crystal  space group  method  result
Nb$_4$V$_2$BC$_4$  C2/m, No. 12  GGA-PBE  unit cell volume (22 atoms) 258.7 Å³
Sb$_6$SSe$_3$Te$_5$  Cm, No. 8  HSE06+D3  unit cell volume 900.5 Å³; number of atoms in the cell 30
TiMn3RuP4  C2/m  r2SCAN+rVV10  unit cell volume (36 atoms) 509.4 Å³
ScRuAl  I4mm, No. 107  r²SCAN  unit cell volume 98.16 Å³; number of atoms in the cell 6
Pb$_2$SeTe  C2/m, No. 12  r²SCAN  unit cell volume 513.1 Å³; number of formula units Z 4
Sc$_4$CSe  C2/c, No. 15  r²SCAN  unit cell volume 483.4 Å³; number of atoms in the cell 24
CoNi$_2$Cu  P3m1, No. 156  GGA-PBEsol  unit cell volume 42.48 Å³; number of formula units Z 1
TaTiPd$_2$Cu$_2$Al$_2$  P$\bar{4}$m2, No. 115  MS-PBEl  unit cell volume (8 atoms) 116.1 Å³